Compound; Space group; System; Theory; Remark; Result
tetragonal Ag1 Cu3 Ho2 Si4; P-4m2; -; r2SCAN meta-GGA; 4f levels left out; calculated band gap E_g 0.0 eV
tetragonal Cr1 Cs2 Mn1 O4; I-4; -; r2SCAN+rVV10; -; "mass per unit volume 4.97 g cm⁻³; E_hull (compound itself excluded from the hull) 33 meV atom⁻¹; cohesive energy of the solid 4.55 eV atom⁻¹"
P2Te4O13; P21/c; -; r2SCAN, of the electrons alone, at long wavelengths; -; "birefringence 0.040; index of refraction (n) 2.013"
GaNbO2Se2; -; sheet; r2SCAN meta-GGA; doubtful; valence band maximum below the vacuum level 5.6 eV
alpha-Mg3Sb2; -; uniaxial strain ε = -0.5% along [11-20]; DFT (PBEsol); -; min. optical phonon freq. at Γ (imag. as negative) 75.21 cm⁻¹
rhombohedral Al1 Ga1 In1 O6 Sc1; R3; (1,1) superlattice; WC; doubtful; harmonic average of the effective mass of holes over crystal directions 2.696 m_0
monoclinic O4 Re1 V1; C2/m; -; r2SCAN meta-GGA; -; calculated band gap E_g 0.0 eV
Zr2TiGeO8; Cmmm; -; r2SCAN meta-GGA; -; "mass per unit volume 5.25 g cm⁻³; E_hull (compound itself excluded from the hull) 123 meV atom⁻¹; cohesive energy of the solid 6.60 eV atom⁻¹"
orthorhombic Cl3 Cu2 I2 Mo1; Amm2; -; r2SCAN+rVV10; -; "highest magnetic moment on any atom 1.69 μ_B; magnetization 0.00 T"
hexagonal As2 Cu1 Pt1 Sr2; P-6m2; -; r2SCAN meta-GGA; -; V/N 23 Å3/atom
hexagonal Ba1 C2 Cd1 O6; P6_3/m; -; r2SCAN meta-GGA; -; net magnetic moment μ 0.0 μB/atom
orthorhombic Al1 In1 Mg1 O4; Imma; -; r2SCAN+rVV10; -; V/N 11 Å3/atom
β-MnSe; -; -; r2SCAN+rVV10; -; "highest magnetic moment on any atom 4.23 μ_B; magnetization 0.00 T; E(lowest non-FM order) − E(FM) -148.9 meV per magnetic atom"
orthorhombic Ag1 Cs2 S4 Ta1; Fddd; -; r2SCAN+rVV10; -; "mass per unit volume 4.46 g cm⁻³; E_hull (compound itself excluded from the hull) -13 meV atom⁻¹; cohesive energy of the solid 4.43 eV atom⁻¹"
rhombohedral F6 Na2 Pb1 Sn1; R3; -; r2SCAN meta-GGA; -; "mass per unit volume 5.09 g cm⁻³; cohesive energy of the solid 4.01 eV atom⁻¹"
monoclinic Lu5 S8 Tl1; C2/m; -; r2SCAN meta-GGA; -; "mass per unit volume 6.33 g cm⁻³; E_hull (compound itself excluded from the hull) 31 meV atom⁻¹; cohesive energy of the solid 5.49 eV atom⁻¹"